Within r²SCAN, tetragonal Zn4Ag8Sc (I4/mmm) is found to have a unit-cell volume of 438.1 Å³ and a number of atoms in the cell of 26.